Calculations on Ir3YbB in Pm-3m with r²SCAN (remark: the magnetic order is undecided) yield a total magnetic moment per formula unit of 0.7 μB.
Calculations on ScSbO4 in I4_1md with r²SCAN yield a total magnetic moment per formula unit of 0.00 μB.
Calculations on Nb9Li7O18 in P6_3/mmc with r²SCAN yield a total magnetic moment per formula unit of 0.00 μB.
Calculations on cinnabar-type mercuric oxide with r2SCAN+rVV10 yield a total magnetic moment per formula unit of 0.00 μB.
Calculations on MoNb2Se in P4/nmm with r²SCAN yield a total magnetic moment per formula unit of 0.00 μB.
Calculations on Os7ScHo2B2 in R3m with r²SCAN (remark: 4f moments left out) yield a total magnetic moment per formula unit of 0.00 μB.
Calculations on L12 Fe3Pt in Pm-3m with PW91 yield a total magnetic moment per formula unit of 8.48 μB.
Calculations on Rb2Mn2Sb2O7 in Imm2 with PBE+U (remark: another spin order may be lower) yield a total magnetic moment per formula unit of 8.00 μB.
With r²SCAN, we obtain for AuCoSr4 in P4/mmm (remark: another spin order may be lower) a total magnetic moment per formula unit of 1.55 μB.
Calculations on WCrCN in I-4m2 with GGA-PBE (remark: another spin order may be lower) yield a total magnetic moment per formula unit of 1.93 μB.
Calculations on C15 ZrMo2 in Fd-3m with DFT-LDA yield a total magnetic moment per formula unit of 0.00 μB.
Calculations on LiBC in P63/mmc with GGA-PBE yield a total magnetic moment per formula unit of 0.00 μB.
With r²SCAN, we obtain for Bi8Sb7AsO32 in P-1 a total magnetic moment per formula unit of 0.00 μB.
Calculations on Fe2LaGeN in Cmcm with r²SCAN yield a total magnetic moment per formula unit of 0.00 μB.
Calculations on Zr3Sc13 in Amm2 with r²SCAN yield a total magnetic moment per formula unit of 0.00 μB.
Calculations on Mn2MgCuBa2F14 in P-1 with r2SCAN+U yield a total magnetic moment per formula unit of 7.0 μB.
Calculations on HgAgCsSe2 in Cmme with r²SCAN yield a total magnetic moment per formula unit of 0.00 μB.
Calculations on Ni9PtFe2 in Cmmm with DFT-LDA (remark: another spin order may be lower) yield a total magnetic moment per formula unit of 11.14 μB.
Calculations on Co2TaY2 in Immm with r²SCAN yield a total magnetic moment per formula unit of 0.00 μB.
Calculations on NaGeOsO6 in P312 with r²SCAN yield a total magnetic moment per formula unit of 0.00 μB.
With r2SCAN+rVV10, we obtain for AgNaCs2Cl6 in I4/mmm a total magnetic moment per formula unit of 0.00 μB.
With GGA-PBE, we obtain for ReMoSSe3 in P3m1 a total magnetic moment per formula unit of 0.20 μB.
With r2SCAN+rVV10, we obtain for SnTl6I10 in P-31m a total magnetic moment per formula unit of 0.00 μB.
With r2SCAN+rVV10, we obtain for TiZr2Te4 in C2/m a total magnetic moment per formula unit of 0.00 μB.
Calculations on SbO5As in P2_12_12_1 with r2SCAN+rVV10 yield a total magnetic moment per formula unit of 0.00 μB.
Calculations on Gd3Pd2Rh4In3 in Imm2 with MVS (remark: another spin order may be lower) yield a total magnetic moment per formula unit of 21.81 μB.
Calculations on LiGaGe-type lithium zinc antimonide with r2SCAN+rVV10 yield a total magnetic moment per formula unit of 0.00 μB.
Calculations on CoHF3 in P2_1/c with r2SCAN+U+rVV10 yield a total magnetic moment per formula unit of 0.00 μB.
Calculations on kesterite Ag2ZnGeS4 in I-4 with r²SCAN yield a total magnetic moment per formula unit of 0.00 μB.
Calculations on MnF2·2H2O in Imm2 with r2SCAN+rVV10 yield a total magnetic moment per formula unit of 0.00 μB.
With r²SCAN, we obtain for SnZn2Zr2 in P-31m a total magnetic moment per formula unit of 0.00 μB.
Calculations on GeF3 in P21/c with r²SCAN yield a total magnetic moment per formula unit of 0.00 μB.